Simulation summary

compound & symmetry & system & theory & result \\
\hline
trigonal Ba$_{3}$U$_{2}$VO$_{9}$ & P$\bar{3}$m1 & - & r2SCAN+U & effective mass of electrons 4.30 m_e \\
ZnHfF6 & P-31c & - & DFT-LDA & lowest ω$_{opt}$(Γ) (< 0 if imaginary) 67.57 cm^-1 \\
AgNb2O6 & P21/c & - & r2SCAN meta-GGA & Néel temperature T$_{N}$ 79 K; magnetic ordering temperature in the mean-field approximation 126 K; Weiss temperature θ$_{W}$ -108 K; magnon band width 86 meV; fastest spin-wave speed 54 km/s; slowest spin-wave velocity v$_{sw}$ 28 km/s \\
triclinic RbSb$_{2}$Cl$_{7}$ & P$\bar{1}$ & - & HSE06 hybrid DFT & computed lowest direct bandgap 4.32 eV; bandgap calculated with spin–orbit coupling (SOC) 4.13 eV; computed smallest same-k valence-to-conduction gap with SOC 4.24 eV \\
monoclinic PtP$_{2}$S$_{6}$ & C2 & chlorine-on-sulfur substitution, 4c position, (x, y, z) = (0.24, -0.0, 0.76), growth chemical potentials minimizing the defect's E$_{form}$ & r2SCAN+rVV10 with HSE06 band edges & defect formation energy ΔH$_{D}$,q (q = +1, E$_{F}$ = E$_{V}$) 0.29 eV; defect formation energy ΔH$_{D}$,q (q = 0, E$_{F}$ = E$_{V}$) 1.03 eV; defect formation energy ΔH$_{D}$,q (q = -1, E$_{F}$ = E$_{V}$) 2.76 eV \\
monoclinic Nb$_{5}$Sb$_{2}$Te$_{2}$ & C2/m & - & r2SCAN+rVV10 & average volume per atom 22 Å3/atom \\
(11$\bar{2}$3)-oriented hexagonal ScPt$_{2}$B surface & P6$_{2}$22 & - & r2SCAN meta-GGA & specific surface energy 2.0 J m-2 \\
ZrMo2N4 & C2/c & - & r2SCAN meta-GGA & average volume per atom 12 Å3/atom \\
monoclinic C$_{16}$H$_{24}$Cl$_{4}$CuN$_{2}$ & C2 & - & r2SCAN+rVV10 & magnitude of the Cu quadrupole coupling constant 54.9 MHz; highest pure quadrupole resonance frequency of copper 27.4 MHz \\
rhombohedral Sc$_{4}$RuCu$_{2}$Zn & R$\bar{3}$m & - & r2SCAN meta-GGA & plasma frequency 4.12 eV; square root of the mean-square Fermi velocity 4.27 ×10⁵ m/s; ρ$_{0λ}$ product 13.3 ×10⁻¹⁶ Ω m²; minimum plasma energy ħω_p 3.95 eV; maximum plasma frequency 4.20 eV; product of resistivity and electron mean free path along the most favourable axis 12.7 ×10⁻¹⁶ Ω m² \\
orthorhombic AgAu$_{6}$Sb & Fmmm & - & r2SCAN meta-GGA & 450 nm reflectance 61 %; 550 nm reflectance 67 %; 633 nm reflectance 71 %; 650 nm reflectance 71 % \\
ScTiO & P4/nmm & - & GGA-PBEsol & modulus of elasticity in shear 85 GPa; E-modulus 215 GPa \\